- Ca₄HgBr₈ in C2/m, no. 12: r²SCAN+rVV10 hole effective mass along the b axis 0.98 m0